Compound & Symmetry & System & Functional & Remark & Result \\
\hline
Ni5Ta & F-43m, No. 216 & [111] axis strained uniaxially by +2.4% & GGA-PBEsol & without LO-TO splitting & maximum zone-center phonon frequency (no LO-TO splitting) 461 cm-1 \\
MoPtRuW & Pmmm, No. 47 & - & LDA & - & atomic volume 14.3 Å³/atom \\